Calculated properties

1. Ca2Pt2Ga(110) slab [C2/c], terminated by Ca over Pt: DFT (r2SCAN) surface formation energy 1.1 J/m²